Computed values

## CeFe6Ga6 (Immm)
DFT-r2SCAN results
magnetic moment: 13.63 μB per formula unit

## VCl₃ (R3̄)
DFT-r2SCAN results
remark: in its own antiferromagnetic order
magnetic moment: 0.00 μB per formula unit

## CuMg₄AsS₃ (P3m1)
DFT-HSE06 results
magnetic moment: 0.00 μB per formula unit

## Ti₂Co₃Al (Cmmm)
N12 results
magnetic moment: 1.69 μB per formula unit

## orthorhombic YFeO3 (Pnma)
DFT-PBEsol results
remark: other calculations of this phase find no net moment
magnetic moment: 2.79 μB per formula unit

## CsCeRh5As2 (P4/mmm)
DFT-PBE results
magnetic moment: 0.00 μB per formula unit

## Fe₆AlPN₂ (I4̄2m)
DFT-PBEsol results
remark: another spin order may be lower
magnetic moment: 4.29 μB per formula unit

## UPt4B (P6/mmm)
DFT (LDA) results
remark: another spin order may be lower
magnetic moment: 2.06 μB per formula unit

## KGa(SO₄)₂ (P3̄)
DFT-HSE06 results
magnetic moment: 0.00 μB per formula unit

## Cs₂MgMnF₆ (P4/mmm)
DFT-HSE06 results
remark: other calculations of this phase find no net moment
magnetic moment: 5.0 μB per formula unit

## Li₂CO₃ (P4₂mc)
DFT-HSE06 results
magnetic moment: 0.00 μB per formula unit

## RbV₂O₄ (C2/m)
DFT-PBE results
magnetic moment: 3.00 μB per formula unit

## Zn2CrFe3O8 (R-3m)
PBE+U results
magnetic moment: 2.00 μB per formula unit

## L12 Ni₃In
DFT (LDA) results
magnetic moment: 0.63 μB per formula unit

## HgFe₂S₄ (Fd3̄m)
DFT-PBEsol results
remark: another spin order may be lower
magnetic moment: 2.00 μB per formula unit

## RbSm₃F₁₀ (Fm3̄m)
DFT-r2SCAN results
remark: 4f moments left out
magnetic moment: 0.00 μB per formula unit